compound  symmetry  system  method  remark  result
ZrBi on 6H-SiC(0001)  -  -  r²SCAN with HSE06 band edges  this method failed its lab check  φBn 0.69 eV; φBp 2.22 eV
RhMnSrO₆  #149  at 600 K  r2SCAN  -  median mean free path of heat-carrying phonons 7.2 nm; median vg of heat-carrying phonons 2.7 km/s; median relaxation time τ of the heat carriers 2.9 ps
Y3CSb  Cmmm  -  r2SCAN  -  DOS(EF) 0.46 per eV per atom
CsBeSb  I4/mmm  -  HSE06  -  calculated VBM–CBM gap 0.31 eV
bixbyite In₂O₃  #206  W_In-V_In associate  PBE0  the host may rearrange around W_In–v_In(+3)  binding energy of the complex for (W_In-V_In)³⁺ formed from W_In³⁺ + V_In⁰ (positive = bound) 1.30 eV
ZrV2Al4  I4/mmm  -  r2SCAN  -  volume per atom 16.1 Å³ per atom
K3NaHf2Se6  C2/m  -  HSE06  -  calculated lowest direct bandgap 2.85 eV; calculated band gap with SOC 2.43 eV; calculated minimum vertical band gap in the presence of SOC 2.80 eV
SrYF5  C2/c  Mn on Y's site  r²SCAN with HSE06 band edges  -  trap level Et − Ev (-/2-) 9.43 eV; trap depth Ec − Et (-/2-) 0.06 eV